HSE06+D3 predicts that C$_{2}$HgN$_{2}$S$_{2}$ (space group C2/m) (at 2 GPa) has a longest distance from Hg to its first shell of neighbours of 2.661 Å and a change in volume of -11.61 %.